Within r2SCAN, tetragonal ZrMn2Al5 in I4/mmm is found to have a magnetic moment of 0.00 μB/formula unit.

NbIrGe in Pnma was studied in LDA, where its M_tot per f.u. equals 0.00 Bohr magnetons.